First-principles data

1. orthorhombic O₁₂W₃Y₂ [Pbcn, no. 60]: r2SCAN with independent particles and HSE06's gap, at long wavelengths long-wave birefringence by independent particles 0.005, long-wave refractive index by independent particles 1.69